First-principles data

monoclinic Mn2PtS6 (No. 12) by r2SCAN+rVV10 -> ⟨μ_spin(Mn)⟩ including induced moments 3 μB
Cs2TiI5 (I4mm) by r2SCAN+U+rVV10 -> ⟨μ_spin(Ti)⟩ including induced moments 1 μB
monoclinic NiRuSe4 (No. 14) by r²SCAN -> ⟨μ_spin(Ni)⟩ including induced moments 1.72 μB
cubic Ba2LaReO6 (No. 225) by r²SCAN -> ⟨μ_spin(Re)⟩ including induced moments 1.98 μB
tetragonal NiNbO4 (No. 109) by r²SCAN -> ⟨μ_spin(Ni)⟩ including induced moments 1 μB
FrCrF4 (P-62m) by r2SCAN+U -> ⟨μ_spin(Cr)⟩ including induced moments 3 μB
RbGd(SeO4)2 (C2/m) by r²SCAN -> ⟨μ_spin(Gd)⟩ including induced moments 7 μB
cubic pyrochlore Cd2Re2O7 by r²SCAN (remark: With all its spins parallel, the crystal lies 4.4 meV per spin above this order in r2SCAN, which is far more than in the model. So its spins don't follow the model, and none of these values can be relied on) -> ⟨μ_spin(Re)⟩ including induced moments 1.76 μB
monoclinic CrPSe3 (No. 11) by r²SCAN -> ⟨μ_spin(Cr)⟩ including induced moments 3 μB
monoclinic RaCoF4 (No. 4) by r2SCAN+U -> ⟨μ_spin(Co)⟩ including induced moments 3 μB
CaMn(SeO4)2 (I-4m2) by r2SCAN+U -> ⟨μ_spin(Mn)⟩ including induced moments 5 μB
MnCoAs2 (Pnnm) by r²SCAN -> ⟨μ_spin(Mn)⟩ including induced moments 3.3 μB, ⟨μ_spin(Co)⟩ including induced moments 0.98 μB
anti-Th3P4-type La4Bi3 by r²SCAN -> ⟨μ_spin(La)⟩ including induced moments 0.65 μB
tetragonal SrCo2AsP (No. 107) by r²SCAN -> ⟨μ_spin(Co)⟩ including induced moments 0.59 μB
hexagonal Nb2Co3Ga (No. 194) by r²SCAN -> ⟨μ_spin(Co)⟩ including induced moments 2.14 μB
monoclinic MnNbCl6 (No. 15) by r2SCAN+U+rVV10 -> ⟨μ_spin(Mn)⟩ including induced moments 5 μB, ⟨μ_spin(Nb)⟩ including induced moments 1 μB
tetragonal Ti2VGe (No. 123) by r²SCAN (remark: With all its spins parallel, the crystal lies 15 meV per spin above this order in r2SCAN, which is far less than in the model. So its spins don't follow the model, and none of these values can be relied on) -> ⟨μ_spin(V)⟩ including induced moments 1.07 μB
orthorhombic ZnMn2F6 (No. 58) by r2SCAN+U -> ⟨μ_spin(Mn)⟩ including induced moments 5 μB
triclinic C16H20Br6N6O2Re (No. 2) by r2SCAN+rVV10 -> ⟨μ_spin(Re)⟩ including induced moments 3 μB
triclinic CuFeBr2Cl2 (No. 1) by r2SCAN+U+rVV10 -> ⟨μ_spin(Fe)⟩ including induced moments 5 μB
triclinic C14H11GdN2O11 (No. 2) by r2SCAN+rVV10 -> ⟨μ_spin(Gd)⟩ including induced moments 7 μB
SrAcOsO6 (P-31c) by r²SCAN -> ⟨μ_spin(Os)⟩ including induced moments 0.98 μB
monoclinic MnCl2F (No. 12) by r2SCAN+U -> ⟨μ_spin(Mn)⟩ including induced moments 4 μB
O3-KCrO2 by r2SCAN+U -> ⟨μ_spin(Cr)⟩ including induced moments 3 μB
Li4YOsO6 (C2) by r²SCAN -> ⟨μ_spin(Os)⟩ including induced moments 3 μB
triclinic Cs3MnO3 (No. 2) by r²SCAN -> ⟨μ_spin(Mn)⟩ including induced moments 3.95 μB
cubic Rb2CaNiF6 (No. 225) by r2SCAN+U -> ⟨μ_spin(Ni)⟩ including induced moments 2 μB
tetragonal ZrV (No. 129) by r²SCAN (remark: The state that began with all its spins parallel has lost its moments, and lies 73 meV per spin above this order in r2SCAN, which is far less than parallel spins do in the model. So its spins don't follow the model, and none of these values can be relied on) -> ⟨μ_spin(V)⟩ including induced moments 2.68 μB
CrO(AsO4) (P21/c) by r2SCAN+U+rVV10 -> ⟨μ_spin(Cr)⟩ including induced moments 1 μB
TmCo3B2 (P6/mmm) by r²SCAN -> ⟨μ_spin(Co)⟩ including induced moments 0.37 μB
cubic Cu3Ti4O12 (No. 204) by r²SCAN -> ⟨μ_spin(Cu)⟩ including induced moments 0.33 μB
trigonal FeAlF6 (No. 163) by r2SCAN+U -> ⟨μ_spin(Fe)⟩ including induced moments 5 μB